Q: What does DFT-r2SCAN give for LiY2S3 [No. 12]?
A: The variation of reflectance R with polarisation at 633 nm is 3 points, the mean imaginary relative permittivity ε″ due to interband transitions in the 800–2500 nm range is 1.1, the mean absorption cross section per unit volume of a small sphere in water at wavelengths from 700 to 1350 nm is 31.4 μm² per μm³ and the mean absorption cross section per unit volume of a small sphere in water at wavelengths from 400 to 700 nm is 5.4 μm² per μm³.